Task: estimate the r²SCAN+rVV10 result for La6BiSb2Se3 [C2/m].
Answer: average volume of lanthanum atoms by Bader partitioning 24.2 Å^3, average volume of bismuth atoms by Bader partitioning 44.1 Å^3, average volume of antimony atoms by Bader partitioning 43.0 Å^3 and average volume of selenium atoms by Bader partitioning 34.8 Å^3

Task: estimate the r²SCAN+U+rVV10 result for AuVI6 [C2/m].
Answer: average volume of gold atoms by Bader partitioning 22.9 Å^3, average volume of vanadium atoms by Bader partitioning 11.7 Å^3 and average volume of iodine atoms by Bader partitioning 41.5 Å^3